Task: estimate the r2SCAN meta-GGA result for a (10-11)-oriented TlKO2 surface [R-3m] (terminated by half a plane of K over O, from the bulk band edges).
Answer: surface electron affinity 2.80 eV

Task: estimate the r2SCAN meta-GGA result for AlBaSiH [P3m1].
Answer: C11 132 GPa, C12 30.6 GPa, C13 24.5 GPa, C33 74.2 GPa, C44 42.5 GPa and C14 -16.1 GPa

Q: What does r2SCAN+rVV10 give for defect chalcopyrite Ga2ZnTe4?
A: The √⟨u²⟩ per Cartesian component for Zn at 0 K is 0.050 angstrom, the √⟨u²⟩ per Cartesian component for Ga at 0 K is 0.046 angstrom and the √⟨u²⟩ per Cartesian component for Te at 0 K is 0.040 angstrom.

Task: estimate the r2SCAN+SOC result for holes in the valence band of InOCl [Pmmn].
Answer: Seebeck coefficient at 300 K and a carrier concentration of 1e+18 cm⁻³ 729 uV/K, Seebeck coefficient at 300 K and a carrier concentration of 1e+19 cm⁻³ 531 uV/K, Seebeck coefficient at 300 K and a carrier concentration of 1e+20 cm⁻³ 334 uV/K and Seebeck coefficient at 300 K and a carrier concentration of 1e+21 cm⁻³ 148 uV/K

Q: What does r2SCAN+rVV10 with HSE06 band edges give for the cubic GaSb(100)/tetragonal BiOF(001) heterointerface?
A: The hole barrier from the film into the substrate is 4.15 eV.

Task: estimate the r2SCAN meta-GGA result for a neutral V_{Mg} center in Mg2BaP2 [I4/mmm] (45-atom cell).
Answer: average nearest-neighbor outward relaxation at the defect site 0.127 angstrom and maximum host-atom displacement Δr_max 0.205 angstrom

Task: estimate the r2SCAN meta-GGA result for RuLa3Ba [C2/m].
Answer: mean atomic volume 39.3 Å³/atom

Q: What does r2SCAN+rVV10 give for AmK2Cl6 [P21/c]?
A: The energy above the hull (EAH) is 35 meV/atom, the cohesive energy of the solid is 3.50 eV/atom, the crystallographic density D_x is 3.35 g/cc and the formation energy E_f calculated with spin–orbit coupling (SOC) is -2.168 eV/atom.